Simulation summary

We ran DFT-r2SCAN on PdAuF5 in C2/c and found that its cohesive energy per atom is 2.90 eV/atom, its calculated density is 6.02 g/cc and its ΔEf with SOC is -1.206 eV/atom.
We ran DFT-r2SCAN on Ba6PtS in #148 and found that its cohesive energy per atom is 3.42 eV/atom, its calculated density is 4.30 g/cc and its ΔEf with SOC is -0.798 eV/atom.
We ran r2SCAN+rVV10 on Pb2InNpBr8 in P2/m and found that its cohesive energy per atom is 3.36 eV/atom and its calculated density is 5.29 g/cc.
We ran r2SCAN+rVV10 on Cl8Li3Np in #166 and found that its cohesive energy per atom is 3.61 eV/atom and its calculated density is 3.22 g/cc.